We ran r2SCAN on Nb13W3 (Amm2) and found that its net magnetic moment is 0.00 μB/formula unit.

We ran r2SCAN on cubic GaIn2NaF6 (Fm-3m) and found that its net magnetic moment is 0.00 μB/formula unit.